{"formula": "YNi2B2", "sg": "C2/c, No. 15", "xc": "DFT-r2SCAN", "unit-cell volume [Å³]": 240.2, "number of atoms in the cell": 20}
{"formula": "Be2Sn2PAs3", "sg": "C2", "xc": "DFT-PBEsol", "cell volume [Å³]": 340.3, "number of formula units Z": 2}
{"formula": "Na2RuOsO6", "sg": "R-3, No. 148", "xc": "DFT-r2SCAN", "unit cell volume (hexagonal axes, 30 atoms) [Å³]": 324.6}
{"formula": "Hf2NbGeO8", "sg": "C2/m", "xc": "DFT-PBEsol", "unit cell volume [Å³]": 245.9, "number of formula units Z": 2}
{"formula": "Cu3Ge", "sg": "I4/mmm", "xc": "SCAN+rVV10", "cell volume V (Z = 2) [Å³]": 96.10, "volume per atom [Å³]": 12.01}
{"formula": "Ca2Zn2AsS2Cl", "sg": "Imm2, No. 44", "xc": "WC", "remark": "doubtful: it relaxed to a cell whose proportions differ from the given one's by over 8%", "conventional cell volume [Å³]": 331.3, "number of atoms in the cell": 16}
{"formula": "MgCd2Hg2S2Te3", "sg": "Cm, No. 8", "xc": "DFT (LDA)", "unit cell volume [Å³]": 574.7, "number of formula units Z": 2}
{"formula": "W2Ta3Ni", "sg": "Cm, No. 8", "xc": "r2SCAN+rVV10", "cell volume V (12 atoms) [Å³]": 193.3}
{"formula": "SrPd", "sg": "Cmcm, No. 63", "xc": "DFT (LDA)", "unit-cell volume [Å³]": 200.6, "number of atoms in the cell": 8, "volume per atom [Å³]": 25.07}
{"formula": "Ir2AuZn3", "sg": "P4/mmm, No. 123", "xc": "PET-MAD-S 1.6 (machine-learned potential)", "conventional cell volume [Å³]": 84.84, "number of formula units Z": 1, "volume per atom [Å³]": 14.14}
{"formula": "LiGd3Ag4", "sg": "Im-3m, No. 229", "xc": "PET-OMat-S (machine-learned potential)", "volume of the unit cell [Å³]": 381.8, "number of formula units Z": 2}
{"formula": "C7Ge4Si", "sg": "P3m1, No. 156", "xc": "DFT (LDA)", "unit cell volume (12 atoms) [Å³]": 132.2, "volume per atom [Å³]": 11.02}
{"formula": "Y5Bi", "sg": "Cmmm, No. 65", "xc": "DFT-r2SCAN", "volume of the unit cell [Å³]": 372.7, "number of atoms in the cell": 12, "volume per atom [Å³]": 31.06}
{"formula": "Mg2RhAl3", "sg": "R-3m, No. 166", "xc": "SevenNet-l3i5 (machine-learned potential)", "cell volume V (hexagonal axes) [Å³]": 306.2, "number of formula units Z": 3}
{"formula": "CSi2", "sg": "Imm2, No. 44", "xc": "SevenNet-l3i5 (machine-learned potential)", "volume of the conventional unit cell [Å³]": 158.6, "number of formula units Z": 4}
{"formula": "In4BP5", "sg": "R3m, No. 160", "xc": "DFT-r2SCAN", "unit cell volume (hexagonal axes, Z = 3) [Å³]": 691.4}
{"formula": "NaAgMoO4", "sg": "C2/c, No. 15", "xc": "DFT-r2SCAN", "unit cell volume [Å³]": 431.5, "number of atoms in the cell": 28, "volume per atom [Å³]": 15.41}
{"formula": "KLaTe2", "sg": "R-3m", "xc": "r2SCAN+rVV10", "volume of the unit cell (hexagonal axes, 12 atoms) [Å³]": 460.6}
{"formula": "Ni2In-type rubidium sulphide", "xc": "PW91", "volume of the unit cell (6 atoms) [Å³]": 203.4}
{"formula": "ordered CaTe0.75Se0.25", "sg": "Pm-3m, No. 221", "xc": "DFT (LDA)", "unit cell volume (8 atoms) [Å³]": 229.4, "volume per atom [Å³]": 28.67}
{"formula": "Ag2B2Te3Se", "sg": "C2, No. 5", "xc": "SevenNet-l3i5 (machine-learned potential)", "unit cell volume [Å³]": 375.6, "number of formula units Z": 2, "volume per atom [Å³]": 23.48}
{"formula": "AlRuPdIn", "sg": "F-43m, No. 216", "xc": "WC", "volume of the conventional unit cell [Å³]": 246.8, "number of formula units Z": 4}
{"formula": "Dy2Pd2Pb", "sg": "P4/mbm, No. 127", "xc": "DFT-r2SCAN", "conventional cell volume [Å³]": 222.1, "number of atoms in the cell": 10, "volume per atom [Å³]": 22.21}
{"formula": "Ru2AlSi", "sg": "P4/mmm, No. 123", "xc": "DFT-r2SCAN", "unit-cell volume [Å³]": 50.84, "number of atoms in the cell": 4}